Computed values

Calculations on SrMg2RuGa (space group P4/mmm) with r2SCAN yield an energy above hull of 80 meV/atom, a cohesive energy of 3.07 eV/atom, a states at Fermi level of 0.32 per eV per atom, an unenhanced Sommerfeld coefficient of 3.75 mJ/(mol K²) and a density of 4.22 g/cm³.
With PBEsol+DMFT, we obtain for ZrHfCrC (space group P-6m2) (on the lattice of ZrWCrC) an electronic heat capacity coefficient γ of 11.232 mJ/(mol K²).